First-principles data

BaSbAs [Amm2], at 4.5 GPa by rMS-RPBEl (remark: doubtful) -> electronic DOS in a window of about ±0.2 eV centered on the Fermi energy 0.283 states/eV per atom
AlNi5Co [I4mm] by WC -> electronic DOS in a window of about ±0.2 eV centered on the Fermi energy 1.234 states/eV per atom, spin polarization around the Fermi energy -65.68 %, maximum atom-resolved spin moment 1.739 μ_B
CuMoVTi [F-43m] by HSE06 hybrid DFT -> electronic DOS in a window of about ±0.2 eV centered on the Fermi energy 0.856 states/eV per atom, average band velocity magnitude at E_F 3.322 10⁵ m/s
NiSrBaSbO6 [F-43m], (001) in-plane biaxial strain of -1% by DFT (PBEsol) -> electronic DOS in a window of about ±0.2 eV centered on the Fermi energy 0.171 states/eV per atom, strain energy 2.586 meV atom⁻¹, avg. in-plane stress (+ = tension) -3.188 GPa
CuV3 [Pm-3n] by BEEF-vdW -> electronic DOS in a window of about ±0.2 eV centered on the Fermi energy 1.599 states/eV per atom, spin polarization around the Fermi energy 17.52 %, maximum atom-resolved spin moment 0.244 μ_B
AuPt5 [P4/mmm] by DFT (PBEsol) -> electronic DOS in a window of about ±0.2 eV centered on the Fermi energy 1.450 states/eV per atom
Mn5Si [Cmmm], at 8 GPa by PBEsol+SOC -> electronic DOS in a window of about ±0.2 eV centered on the Fermi energy 1.200 states/eV per atom, maximum atom-resolved spin moment 2.039 μ_B, maximum absolute local orbital moment 0.007 μ_B
SnIn2AgAu2 [R3m], (0001) in-plane biaxial strain of -1.2% by r2SCAN meta-GGA -> electronic DOS in a window of about ±0.2 eV centered on the Fermi energy 0.329 states/eV per atom, avg. in-plane stress (+ = tension) -1.019 GPa
Ba2O [P4/nmm] by DFT (PBEsol) -> electronic DOS in a window of about ±0.2 eV centered on the Fermi energy 0.680 states/eV per atom
IrTiSc [P-62m] by HSE03 -> electronic DOS in a window of about ±0.2 eV centered on the Fermi energy 0.924 states/eV per atom
AuCoCaSi2 [I-4m2] by DFT (PBEsol) -> electronic DOS in a window of about ±0.2 eV centered on the Fermi energy 0.574 states/eV per atom, spin polarization around the Fermi energy -10.19 %, Hill shear modulus 58.75 GPa, modulus of elasticity (Hill average) 150.5 GPa, C11 177.8 GPa, C12 60.81 GPa
Ni3Li [Pmm2] by HSE06 hybrid DFT -> electronic DOS in a window of about ±0.2 eV centered on the Fermi energy 0.277 states/eV per atom, spin polarization around the Fermi energy -25.75 %, maximum atom-resolved spin moment 0.813 μ_B
Zn3PtBa(010) [Cmc2_1], 12.0 Å thick film by HSE06 hybrid DFT -> electronic DOS in a window of about ±0.2 eV centered on the Fermi energy 0.405 states/eV per atom
ThCr2Si2-type Fe2NpGe2 by DFT-LDA -> electronic DOS in a window of about ±0.2 eV centered on the Fermi energy 2.462 states/eV per atom, spin polarization around the Fermi energy 74.27 %, maximum atom-resolved spin moment 3.236 μ_B
NiPt2Ru3(010) [Cm], 6.8 Å thick film by r2SCAN meta-GGA -> electronic DOS in a window of about ±0.2 eV centered on the Fermi energy 1.063 states/eV per atom, spin polarization around the Fermi energy -0.27 %, maximum atom-resolved spin moment 1.551 μ_B
Pt4CaGe2(001) [P4_2/mnm], 9.8 Å thick film by DFT (PBEsol) (remark: doubtful) -> electronic DOS in a window of about ±0.2 eV centered on the Fermi energy 0.411 states/eV per atom